Calculated properties

Mn3Co [Fm-3m] / r²SCAN (remark: another spin order may be lower) / total magnetic moment 12.30 μB/formula unit
ZnB4N4 [P-3m1] / r²SCAN / total magnetic moment 0.00 μB/formula unit
Sr2YV3O9 [P1] / r²SCAN (remark: another spin order may be lower) / total magnetic moment 1.98 μB/formula unit
La4BrCl3 [R-3m] / r2SCAN+rVV10 / total magnetic moment 0.00 μB/formula unit
NbPdP [Pnma] / r²SCAN / total magnetic moment 0.00 μB/formula unit
KFeSSe [Cc] / r²SCAN (remark: not the ground state) / total magnetic moment 3.0 μB/formula unit
La2NiTiO6 [Fm-3m] / GGA-PBE (remark: not the ground state) / total magnetic moment 2.0 μB/formula unit
HfRuPtCu [Pmmm] / r²SCAN / total magnetic moment 0.4 μB/formula unit
VCo2Zn [I4/mmm] / GGA-PBEsol (remark: another spin order may be lower) / total magnetic moment 0.99 μB/formula unit
Ti3Co3Si2Ge [P-6] / GGA-PBE / total magnetic moment 0.32 μB/formula unit
Rb2C2 [P-62m] / r2SCAN+rVV10 / total magnetic moment 0.00 μB/formula unit
Ba3SrFe2O6 [C2] / r²SCAN (remark: another spin order may be lower) / total magnetic moment 6.0 μB/formula unit
AcScO3 [R-3c] / r²SCAN / total magnetic moment 0.00 μB/formula unit
PdCu3Ga8 [Pm-3m] / r²SCAN / total magnetic moment 0.00 μB/formula unit
PdZrF8 [P21/c] / r2SCAN+rVV10 / total magnetic moment 0.00 μB/formula unit
ReMnB4 [P-6m2] / r²SCAN / total magnetic moment 0.00 μB/formula unit
KBaAl2Si2 [P-3m1] / r²SCAN / total magnetic moment 0.00 μB/formula unit
Fe5Ge2 [R-3m] / r²SCAN / total magnetic moment 11.85 μB/formula unit
Ba3HfNb4O15 [P4bm] / r²SCAN / total magnetic moment 0.00 μB/formula unit
tetragonal TlInSe2 [I4/mcm] / HSE / total magnetic moment 0.00 μB/formula unit
Si5O4N4 [Pmc21] / r²SCAN / total magnetic moment 0.00 μB/formula unit
Ca2HfP2Br2 [R-3m] / r2SCAN+rVV10 / total magnetic moment 0.00 μB/formula unit
MgPd3Sn [Cmcm] / r²SCAN / total magnetic moment 0.00 μB/formula unit
CuSnF6 [P-1] / PBEsol+D3(BJ) (remark: other calculations of this phase find no net moment) / total magnetic moment 1.00 μB/formula unit
MgIr3 [Imm2] / r²SCAN / total magnetic moment 0.00 μB/formula unit
Na3W2Mo2O13 [I4/mmm] / r²SCAN / total magnetic moment 0.00 μB/formula unit
Ag4Ga [I4/m] / r²SCAN / total magnetic moment 0.00 μB/formula unit
ZnAl3ZrN5 [P3m1] / r²SCAN / total magnetic moment 0.00 μB/formula unit
CuIn2Al3O8 [Cm] / GGA-PBE / total magnetic moment 0.10 μB/formula unit
ThPuO4 [R-3m] / r²SCAN / total magnetic moment 4.00 μB/formula unit
FeNbTe2 [Pmna] / r²SCAN (remark: the magnetic order is undecided) / total magnetic moment 0.00 μB/formula unit
PbNiO3 [R-3] / r2SCAN+U / total magnetic moment 0.00 μB/formula unit